{"compound": "AlBP2", "space_group": "P3m1", "method": "DFT (PBEsol)", "volume of the unit cell [Å³]": 63.03, "number of atoms in the cell": 4, "volume per atom [Å³]": 15.76}
{"compound": "NaBaAl3N4", "space_group": "P-1", "method": "hybrid DFT (HSE06)", "conventional cell volume [Å³]": 459.0, "number of atoms in the cell": 36}
{"compound": "Na4AuCuP2", "space_group": "C2/m", "method": "SevenNet-0 (machine-learned potential)", "unit cell volume [Å³]": 334.1, "number of atoms in the cell": 16}
{"compound": "indium phosphate", "space_group": "I4_1/amd", "method": "DFT (PBEsol)", "unit cell volume [Å³]": 265.7, "number of formula units Z": 4}
{"compound": "In2AlAs3", "space_group": "I-4m2", "method": "r2SCAN+rVV10", "volume of the unit cell (12 atoms) [Å³]": 314.0}
{"compound": "In4GaSbAs4", "space_group": "Imm2", "method": "DFT (LDA)", "unit cell volume [Å³]": 552.6, "number of formula units Z": 2}
{"compound": "Au4In7Bi", "space_group": "Amm2", "method": "DFT (r2SCAN)", "unit cell volume (Z = 2) [Å³]": 588.0}
{"compound": "HgGeTe", "space_group": "P3m1", "method": "r2SCAN+rVV10", "volume of the unit cell [Å³]": 81.27, "number of atoms in the cell": 3}
{"compound": "ZnSnBi2", "space_group": "Pmmn", "method": "MACE-MPA-0 (machine-learned potential)", "unit cell volume [Å³]": 225.8, "number of formula units Z": 2}
{"compound": "Ge3Si3C4", "space_group": "Imm2", "method": "GFN1-xTB (tight binding)", "cell volume [Å³]": 277.4, "number of formula units Z": 2}
{"compound": "Zr3SiO8", "space_group": "C2/m", "method": "PET-OMat-S (machine-learned potential)", "volume of the conventional unit cell [Å³]": 280.2, "number of atoms in the cell": 24}
{"compound": "RbK2AsO4", "space_group": "I-42m", "method": "DFT (r2SCAN)", "conventional cell volume [Å³]": 307.8, "number of formula units Z": 2, "volume per atom [Å³]": 19.24}
{"compound": "fluorite-type AuGa2", "method": "DFT (PBE)", "cell volume (12 atoms) [Å³]": 239.5}
{"compound": "AuSCl5", "space_group": "P2_1/c", "method": "r2SCAN+rVV10", "volume of the unit cell [Å³]": 743.1, "number of formula units Z": 4}
{"compound": "TaPt3", "space_group": "Pm-3m", "method": "DFT (r2SCAN)", "volume of the conventional unit cell (4 atoms) [Å³]": 62.60}
{"compound": "KSbO3", "space_group": "Fd-3m", "method": "DFT (r2SCAN)", "unit cell volume (Z = 16) [Å³]": 1154, "volume per atom [Å³]": 14.43}